formula & symmetry & system & theory & result \\
\hline
AuSc$_2$Si$_3$ & Fmmm & - & r²SCAN & mean Bader atomic volume of scandium 11.6 Å3; mean Bader atomic volume of gold 27.1 Å3; mean Bader atomic volume of silicon 18.6 Å3 \\
Bi$_5$InTa$_3$ & P6/mmm & (10$\bar{1}$0)-plane biaxial strain: -3% & LAK & calculated E$_g$ 0.0 eV \\
BiHf$_2$N & P6$_3$/mmc & - & r²SCAN & formation energy from the elements -0.9 eV/atom \\
arsenic(III) selenide (As$_2$Se$_3$) & P$\bar{1}$ & - & r2SCAN + spin-orbit coupling & S (undoped, highest-σ direction, 900 K) -258 μV/K; 900 K undoped thermopower along the axis of second-highest σ -39 μV/K; Seebeck coefficient S of the undoped material at 900 K along the principal axis of lowest conductivity -65 μV/K \\